DFT results

Task: estimate the r2SCAN meta-GGA result for TiMn3Co4 (Im-3m).
Answer: E_f -0.28 eV per atom

Task: estimate the r2SCAN meta-GGA result for monoclinic AuMnPd4 (C2/m, #12).
Answer: partial DOS of Mn 3d states at E_F per eV and Mn atom 0.083, partial DOS of Pd 4d states at E_F per eV and Pd atom 0.45 and partial DOS of Au 5d states at E_F per eV and Au atom 0.13

Task: estimate the r2SCAN meta-GGA result for rhombohedral O12Os3Rb2Ru (R-3m, #166).
Answer: E_f -1.32 eV per atom

Task: estimate the DFT (PBEsol) result for orthorhombic GeMoSi (F222, #22).
Answer: lowest q = 0 optical phonon frequency ν_opt (minus sign if imaginary) 113.8 cm-1

Task: estimate the r2SCAN with spin–orbit coupling result for hexagonal chromium nitride (P-6m2, #187).
Answer: Cr orbital magnetic moment (spin quantization axis along [120]) -0.020 μB

Q: What does r2SCAN+U give for Co2O(PO4) (C2/c)?
A: The average volume per atom is 10.8 Å³/atom.

Q: What does r2SCAN meta-GGA give for orthorhombic Hf8MnTe6 (Pmmn, #59)?
A: The mass density is 9.86 g/cm³, the formation energy with respect to competing phases is 12 meV/atom, the cohesive energy E_c is 5.20 eV per atom and the D(E_F) is 0.49 per eV per atom.

Q: What does r2SCAN meta-GGA give for orthorhombic Ag2Au3Cu3 (Immm, #71) (remark: metallic, and in good metals electrons carry most of the heat)?
A: The ratio of bulk to shear moduli (K/G) is 4.36, the v_l is 3.66 km/s, the transverse sound velocity is 1.53 km/s, the average sound velocity is 1.73 km/s, the Debye characteristic temperature is 208 K and the minimum lattice contribution to the thermal conductivity is 0.61 W/(m K).

Q: What does r2SCAN+rVV10 with HSE06 band edges give for F on O's site in MgMoTeO6 (P21212) (site 4c at 0.22 0.67 0.11)?
A: The N_unpaired (q = +1) is 0.00, the N_unpaired (q = 0) is 1 and the N_unpaired (q = -1) is 0.00.

Task: estimate the r2SCAN meta-GGA result for trigonal Al2Cs2O7Sb2 (P-3m1, #164).
Answer: electron polaron coupling constant α 3.09, binding energy of the electron polaron 127 meV, m*_pol (electron) 1.4 m_0, Fröhlich polaron coupling constant for holes 11.5 and ⟨ħω_LO⟩ 40 meV

Q: What does r2SCAN meta-GGA give for orthorhombic GdGe3H2K3O10 (Pnma, #62)?
A: The average Bader charge of K is 0.88 e, the average Bader charge of Gd is 2.24 e, the average Bader charge of Ge is 2.43 e, the average Bader charge of O is -1.34 e and the average Bader charge of H is 0.62 e.

Q: What does DFT (PBEsol) give for Ti2AlRh (P4/mmm)?
A: The E_f is -0.57 eV per atom.

Q: What does HSE06 hybrid DFT give for Ba on Y's site in BaYCuTe3 (Cmcm)?
A: The E(-/0) - E_VBM is 0.02 eV and the E_CBM - E(-/0) is 1.14 eV.

Task: estimate the r2SCAN meta-GGA result for trigonal CrLiS2 (P-3m1, #164).
Answer: ratio of bulk to shear moduli (K/G) 1.47, v_l 6.23 km/s, transverse sound velocity 3.72 km/s, average sound velocity 4.12 km/s, Debye characteristic temperature 489 K and minimum lattice contribution to the thermal conductivity 1.2 W/(m K)

Task: estimate the r2SCAN+U+rVV10 result for Cs2HgMoCl6 (R-3m).
Answer: magnitude of the Hg spin magnetic moment with spin-orbit coupling 0.31 μB

Q: What does r2SCAN with spin–orbit coupling give for electrons in Rb2LiAlBi2 (Ibam) (remark: The undoped crystal's own electrons and holes change the coefficient by 10 μV/K or more up to 10¹⁸ per cm³ at 600 K and up to 10¹⁹ at 900 K, and the second set's often at heavier doping and lower temperature too. Those values hang on the gap, and on giving electrons and holes the same relaxation time. r2SCAN usually makes a gap too narrow. HSE06 gives these bands a gap of 0.55 eV)?
A: The thermopower S with 1e+18 carriers/cm³ at 300 K is -213 μV K⁻¹, the thermopower S with 1e+19 carriers/cm³ at 300 K is -115 μV K⁻¹, the thermopower S with 1e+20 carriers/cm³ at 300 K is -155 μV K⁻¹ and the thermopower S with 1e+21 carriers/cm³ at 300 K is -83 μV K⁻¹.